Computed values

Crystal & Symmetry & Functional & Result \\
\hline
BaCuO₂Br & Cmcm & r²SCAN & average QTAIM atomic volume of Ba 25.7 Å3; average QTAIM atomic volume of Cu 11.9 Å3; average QTAIM atomic volume of O 15.3 Å3; average QTAIM atomic volume of Br 41.0 Å3 \\
Ca2Hf3S8 & C2/m & r²SCAN & average QTAIM atomic volume of Ca 14.4 Å3; average QTAIM atomic volume of Hf 12.2 Å3; average QTAIM atomic volume of S 30.9 Å3 \\
Sr₃YCrO₆ & R3̄c & r2SCAN+U & average QTAIM atomic volume of Sr 16.3 Å3; average QTAIM atomic volume of Y 12.9 Å3; average QTAIM atomic volume of Cr 7.7 Å3; average QTAIM atomic volume of O 14.3 Å3 \\
La₃Rh₂Ga₄ & C2/m & r²SCAN & average QTAIM atomic volume of La 23.5 Å3; average QTAIM atomic volume of Rh 22.4 Å3; average QTAIM atomic volume of Ga 21.5 Å3 \\
HgMnSe₂ & R3̄m & r2SCAN+rVV10 & average QTAIM atomic volume of Hg 31.0 Å3; average QTAIM atomic volume of Mn 10.1 Å3; average QTAIM atomic volume of Se 25.5 Å3 \\
AuSbPo & C2/c & r2SCAN+rVV10 & average QTAIM atomic volume of Au 25.3 Å3; average QTAIM atomic volume of Sb 27.0 Å3; average QTAIM atomic volume of Po 32.5 Å3 \\
Ce₅AgSn₃ & P6₃/mcm & r²SCAN & average QTAIM atomic volume of Ce 24.7 Å3; average QTAIM atomic volume of Ag 27.0 Å3; average QTAIM atomic volume of Sn 38.8 Å3 \\
Na2Cr3Cl8 & C2/m & r2SCAN+U+rVV10 & average QTAIM atomic volume of Na 9.7 Å3; average QTAIM atomic volume of Cr 11.7 Å3; average QTAIM atomic volume of Cl 30.4 Å3 \\
NH4BC4N4 & I41/a & r2SCAN+rVV10 & average QTAIM atomic volume of C 11.3 Å3; average QTAIM atomic volume of H 2.7 Å3; average QTAIM atomic volume of B 1.9 Å3; average QTAIM atomic volume of N 20.5 Å3 \\
Ga₂AmCl₈ & P2/c & r2SCAN+rVV10 & average QTAIM atomic volume of Ga 10.7 Å3; average QTAIM atomic volume of Am 22.6 Å3; average QTAIM atomic volume of Cl 31.0 Å3 \\
Ba₄AuBi₂ & R3̄m & r2SCAN+rVV10 & average QTAIM atomic volume of Ba 32.3 Å3; average QTAIM atomic volume of Au 38.0 Å3; average QTAIM atomic volume of Bi 60.2 Å3 \\
C₉H₅ClFNO₂S & P2₁/c & r2SCAN+rVV10 & average QTAIM atomic volume of C 9.7 Å3; average QTAIM atomic volume of H 5.9 Å3; average QTAIM atomic volume of O 18.2 Å3; average QTAIM atomic volume of N 15.7 Å3; average QTAIM atomic volume of S 6.9 Å3; average QTAIM atomic volume of Cl 28.3 Å3 \\
Hf₂Fe₂Al & Cmmm & r²SCAN & average QTAIM atomic volume of Hf 15.5 Å3; average QTAIM atomic volume of Fe 16.8 Å3; average QTAIM atomic volume of Al 18.0 Å3 \\
La₄Bi₃As & Cmmm & r2SCAN+rVV10 & average QTAIM atomic volume of La 24.7 Å3; average QTAIM atomic volume of Bi 46.2 Å3; average QTAIM atomic volume of As 39.4 Å3 \\
Na₂Al₂O(BO₃)₂ & P3̄1c & r²SCAN & average QTAIM atomic volume of Na 9.1 Å3; average QTAIM atomic volume of Al 3.5 Å3; average QTAIM atomic volume of B 1.6 Å3; average QTAIM atomic volume of O 17.8 Å3 \\
MgPd₄Sn & C2/m & r²SCAN & average QTAIM atomic volume of Mg 5.4 Å3; average QTAIM atomic volume of Pd 18.4 Å3; average QTAIM atomic volume of Sn 16.9 Å3 \\
Pd7Au & Fm-3m & r²SCAN & average QTAIM atomic volume of Pd 15.1 Å3; average QTAIM atomic volume of Au 16.9 Å3 \\
CeHg₃Se₂F₆ & C2/m & r2SCAN+rVV10 & average QTAIM atomic volume of Ce 14.9 Å3; average QTAIM atomic volume of Hg 23.8 Å3; average QTAIM atomic volume of Se 24.2 Å3; average QTAIM atomic volume of F 13.7 Å3 \\
ScNi₂Ge₂ & P4/nmm & r²SCAN & average QTAIM atomic volume of Sc 11.5 Å3; average QTAIM atomic volume of Ni 14.2 Å3; average QTAIM atomic volume of Ge 16.9 Å3 \\
Sr₅Ta₄O₁₅ & P3̄c1 & r²SCAN & average QTAIM atomic volume of Sr 16.0 Å3; average QTAIM atomic volume of Ta 9.2 Å3; average QTAIM atomic volume of O 13.6 Å3 \\
ordered W₀.₅Mo₀.₅Ge₂ & P4/mmm & r²SCAN & average QTAIM atomic volume of W 15.8 Å3; average QTAIM atomic volume of Mo 15.1 Å3; average QTAIM atomic volume of Ge 14.8 Å3 \\
RbMgZnF6 & Imma & r²SCAN & average QTAIM atomic volume of Rb 29.6 Å3; average QTAIM atomic volume of Mg 4.4 Å3; average QTAIM atomic volume of Zn 7.2 Å3; average QTAIM atomic volume of F 15.1 Å3 \\
chromous bromide (CrBr₂) & C2/m & r2SCAN+U+rVV10 & average QTAIM atomic volume of Cr 12.7 Å3; average QTAIM atomic volume of Br 33.7 Å3 \\
CaLa₄Bi₅ & Immm & r2SCAN+rVV10 & average QTAIM atomic volume of Ca 16.0 Å3; average QTAIM atomic volume of La 25.2 Å3; average QTAIM atomic volume of Bi 48.7 Å3 \\